Simulation summary

MACE-MPA-0 (machine-learned potential) gives LiAgO in Cmmm, no. 65 a bulk modulus of 77 GPa.
DFT (r2SCAN) predicts that CoIr$_2$Al$_4$ in R-3m, no. 166 has a bulk modulus of 171 GPa.
DFT (r2SCAN) predicts that Sc$_3$Cu$_3$Ge$_2$Si in P-62m, no. 189 has a bulk modulus of 117 GPa.
DFT (r2SCAN) predicts that BaNi3Ga2 in P6/mmm has a bulk modulus of 99 GPa.